First-principles data

- SnNb3S6 (space group P6322): r2SCAN meta-GGA ε″ (interband, 3 eV) 11, ε″ (interband, 5 eV) 13
- Li23CuMn4Cl32 (space group C2/m, no. 12): r²SCAN+U (remark: the magnetic order is undecided) largest local moment 4.48 Bohr magnetons, μ_0M_s 0.00 T, energetic preference for ferromagnetism over the lowest-lying alternative ordering -1 meV per magnetic atom
- LaYAg2Sn2 (space group P3m1, no. 156): HSE06 hybrid DFT calculated band gap including spin-orbit coupling 0.00 eV
- HgZnS2 (space group Pna21), -1% biaxial strain in the (001) plane: HSE06 hybrid DFT longest Zn–X distance (X = first-shell neighbor) 2.354 Å, out-of-plane strain ε⊥ for the (001) orientation 0.720 %
- NbBr5 (space group P-1, no. 2): r²SCAN with spin–orbit coupling spin splitting ΔEVB 0.00 meV, linear spin-splitting coefficient for holes 0.00 eV Å, conduction-band spin splitting 0.00 meV, conduction band spin splitting parameter αc 0.00 eV Å
- Sr2GeO4 (space group P21/c, no. 14): r2SCAN meta-GGA Sr root mean square displacement (1D RMSD) at 0 K 0.041 Å, Ge root mean square displacement (1D RMSD) at 0 K 0.036 Å, O root mean square displacement (1D RMSD) at 0 K 0.062 Å
- TaNb2Bi3 (space group I41md, no. 109): WC (remark: doubtful: it includes the strain energy of another functional's geometry) formation enthalpy 0.33 eV per atom
- Y2MgMnO6 (space group C2/m, no. 12), (31-1) face, terminated by 2 O, with O beneath: r²SCAN+U surface relaxation Δz of the outer O atoms (relative to the slab center, outward positive) -0.13 Å